DFT results

Compound & Space group & Method & Remark & Result & experiment \\
\hline
Rb$_2$PuF$_7$ & C2/c & r2SCAN & - & energy above the ground-state hull 5 meV atom⁻¹; E$_{coh}$ per atom 4.43 eV/atom; mass per unit volume 5.61 g/cm^3; ΔE$_f$ with SOC -3.376 eV/atom & - \\
NpB12H12 & P1 & r2SCAN & - & energy above the ground-state hull 0.0 meV atom⁻¹; E$_{coh}$ per atom 4.55 eV/atom; mass per unit volume 2.70 g/cm^3; ΔE$_f$ with SOC -0.272 eV/atom & - \\
RbGd$_2$CuSe$_4$ & Cmcm & r2SCAN+rVV10 & - & energy above the ground-state hull 0.0 meV atom⁻¹; E$_{coh}$ per atom 4.78 eV/atom; mass per unit volume 6.12 g/cm^3 & - \\
lutetium metaphosphate & Cc & r2SCAN & - & energy above the ground-state hull 7 meV atom⁻¹; E$_{coh}$ per atom 5.79 eV/atom; mass per unit volume 3.68 g/cm^3 & - \\
RbSc$_5$Se$_8$ & C2/m & r2SCAN+rVV10 & - & energy above the ground-state hull 0.0 meV atom⁻¹; E$_{coh}$ per atom 5.07 eV/atom; mass per unit volume 4.41 g/cm^3 & - \\
Cs2TlScI6 & R-3 & r2SCAN+rVV10 & - & energy above the ground-state hull 33 meV atom⁻¹; E$_{coh}$ per atom 3.12 eV/atom; mass per unit volume 4.68 g/cm^3; ΔE$_f$ with SOC -1.409 eV/atom & - \\
Rb$_2$FeTe$_2$ & Ibam & r2SCAN+rVV10 & - & energy above the ground-state hull 16 meV atom⁻¹; E$_{coh}$ per atom 3.15 eV/atom; mass per unit volume 4.28 g/cm^3; ΔE$_f$ with SOC -0.823 eV/atom & - \\
beta-cobalt(II) pyroarsenate & - & r2SCAN+U & - & energy above the ground-state hull 22 meV atom⁻¹; mass per unit volume 4.80 g/cm^3 & - \\
β-uranyl sulphate & - & r2SCAN & - & energy above the ground-state hull 0.0 meV atom⁻¹; E$_{coh}$ per atom 5.55 eV/atom; mass per unit volume 4.89 g/cm^3; ΔE$_f$ with SOC -2.379 eV/atom & formation enthalpy = -1845.1 kJ/mol, or -2.3904 eV/atom (β, 298.15 K, solution calorimetry); UO2(SO4) (phase not stated): density = 5.24 g/cm³ \\
C$_6$H$_8$FNO$_2$ & P2$_1$2$_1$2$_1$ & r2SCAN+rVV10 & - & energy above the ground-state hull 364 meV atom⁻¹; E$_{coh}$ per atom 4.55 eV/atom; mass per unit volume 1.72 g/cm^3 & - \\
CoPuO$_4$(OH)$_2$ & P$\bar{1}$ & r2SCAN+U & - & energy above the ground-state hull 110 meV atom⁻¹; mass per unit volume 6.35 g/cm^3; ΔE$_f$ with SOC -1.688 eV/atom & - \\
Cl$_8$Li$_3$Ru & C222 & r2SCAN & - & energy above the ground-state hull 48 meV atom⁻¹; E$_{coh}$ per atom 3.09 eV/atom; mass per unit volume 2.48 g/cm^3 & - \\
HoYN$_2$ & R$\bar{3}$m & r2SCAN & 4f levels left out & energy above the ground-state hull 2 meV atom⁻¹; mass per unit volume 8.09 g/cm^3 & - \\
Pb2V2O5(SeO3)2 & P-1 & r2SCAN & - & energy above the ground-state hull 0.0 meV atom⁻¹; E$_{coh}$ per atom 4.71 eV/atom; mass per unit volume 5.88 g/cm^3; ΔE$_f$ with SOC -1.654 eV/atom & density = 5.914 g/cm³ (triclinic, from X-ray cell) \\
FeSi2O6 & C2/c & r2SCAN+U+rVV10 & - & energy above the ground-state hull 95 meV atom⁻¹; mass per unit volume 3.24 g/cm^3 & - \\
Na3Al(HPO4)(PO4)(OH) & C2/m & r2SCAN & - & energy above the ground-state hull 0.0 meV atom⁻¹; E$_{coh}$ per atom 4.94 eV/atom; mass per unit volume 2.70 g/cm^3 & - \\